Simulation summary

When Ge2Si3 (#8) is calculated with PBEsol, the unit cell volume is 420.7 Å³ and the number of formula units Z is 4.
When perovskite-type RbNbO3 (Amm2) is calculated with r²SCAN, the unit cell volume is 137.9 Å³, the number of atoms in the cell is 10 and the volume per atom is 13.79 Å³.
We ran PET-OMAD-S+D3(BJ) (machine-learned potential) on Ga5AlN6 (Cm) and found that its unit cell volume is 264.9 Å³ and its number of atoms in the cell is 24.
When CoV5 (#65) is calculated with LDA, the unit cell volume is 143.7 Å³ and the number of atoms in the cell is 12.